First-principles data

Q: What does r2SCAN+rVV10 give for monoclinic V3MoS8 in Cm?
A: The single-axis rms displacement u_rms (V, 298 K) is 0.077 Å, the single-axis rms displacement u_rms (Mo, 298 K) is 0.072 Å and the single-axis rms displacement u_rms (S, 298 K) is 0.083 Å.